Computed values

With r2SCAN, we obtain for YTiGa [No. 129] a cell volume (6 atoms) of 130.0 Å³.

Calculations on wurtzite InP with PBE yield a cell volume (4 atoms) of 106.6 Å³.

Calculations on Zr4Co2In4Pb [No. 10] with r2SCAN yield a cell volume of 226.9 Å³ and a number of formula units Z of 1.

Calculations on B2 ZrOs with PBEsol yield a cell volume (Z = 1) of 34.26 Å³.

Calculations on VNbO4 [No. 7] with SevenNet-0 (machine-learned potential) yield a cell volume of 140.4 Å³ and a number of atoms in the cell of 12.

With r2SCAN, we obtain for TiNbW2Ru4Co8 [No. 107] a cell volume (32 atoms) of 395.8 Å³.

With r2SCAN, we obtain for Mn5Ge3 [P63/mcm] a cell volume of 225.1 Å³, a number of atoms in the cell of 16 and a volume per atom of 14.07 Å³.

Calculations on BaRhSi3 [No. 107] with mBEEF yield a cell volume of 190.6 Å³ and a number of formula units Z of 2.

Calculations on CaCuIn5 [No. 123] with r2SCAN yield a cell volume (7 atoms) of 165.3 Å³ and a volume per atom of 23.61 Å³.

With r2SCAN, we obtain for Ba6MgNi2W3O18 [No. 139] a cell volume of 792.6 Å³, a number of atoms in the cell of 60 and a volume per atom of 13.21 Å³.

With WC, we obtain for FeSi-type CoSi a cell volume (8 atoms) of 84.89 Å³ and a volume per atom of 10.61 Å³.

With CHGNet 0.3.0 (machine-learned potential), we obtain for K2NiF4-type Sr2SnO4 [No. 139] a cell volume of 215.0 Å³ and a number of atoms in the cell of 14.